{"compound": "TiCrGeC", "space_group": "P6_3/mmc, hexagonal", "system": "random solid solution", "method": "r2SCAN", "mixing enthalpy ΔH_mix [meV/atom]": 15.5, "regular-solution interaction parameter [eV per shared site]": 0.124, "ρ [g/cm3]": 6.12, "relative excess volume V^E/V_Vegard [%]": -0.7}
{"compound": "YV0.875Al0.125O3", "space_group": "Pnma", "system": "random alloy", "method": "r2SCAN+U", "mixing enthalpy ΔH_mix [meV/atom]": 4.5, "regular-solution interaction parameter [eV per shared site]": 0.206, "net spin magnetization [Bohr magnetons per atom]": 0.35, "ρ [g/cm3]": 5.50, "relative excess volume V^E/V_Vegard [%]": 0.1}
{"compound": "Ir0.254Ag0.746", "space_group": "Fm-3m", "system": "random alloy", "method": "r2SCAN", "mixing enthalpy ΔH_mix [meV/atom]": 260.4, "regular-solution interaction parameter [eV per shared site]": 1.375, "ρ [g/cm3]": 13.08, "relative excess volume V^E/V_Vegard [%]": -0.3}
{"compound": "Fe0.75Co0.25Sn2", "space_group": "I4/mcm", "system": "random alloy", "method": "r2SCAN", "mixing enthalpy ΔH_mix [meV/atom]": 9.2, "regular-solution interaction parameter [eV per shared site]": 0.147, "ρ [g/cm3]": 8.55, "relative excess volume V^E/V_Vegard [%]": 0.5}
{"compound": "Al3.5Ir0.5C3", "space_group": "R-3m, rhombohedral", "system": "random solid solution", "method": "r2SCAN", "mixing enthalpy ΔH_mix [meV/atom]": 86.4, "regular-solution interaction parameter [eV per shared site]": 1.382, "net spin magnetization [Bohr magnetons per atom]": 0.00, "ρ [g/cm3]": 4.59, "relative excess volume V^E/V_Vegard [%]": 1.1}
{"compound": "IrAl1.5Mg1.5", "space_group": "P6_3/mmc, hexagonal", "system": "random solid solution", "method": "r2SCAN", "mixing enthalpy ΔH_mix [meV/atom]": -45.2, "regular-solution interaction parameter [eV per shared site]": -0.241, "ρ [g/cm3]": 6.67, "relative excess volume V^E/V_Vegard [%]": -0.2}